DFT results

compound, symmetry, functional, result
HfTi2S6, P-31m, HSE06+D3(BJ), lowest zone-center optical phonon frequency (negative if imaginary) 74.97 cm^-1
Mo3S2Te4, P3m1, vdW-DF-cx, calculated energy gap 0.0 eV